DFT results

vanadium metal (V) [Im-3m] by PBEsol+DMFT → electronic heat capacity coefficient γ 5.526 mJ/(mol K²) [experiment: Sommerfeld coefficient 9.82 mJ/(mol K²)]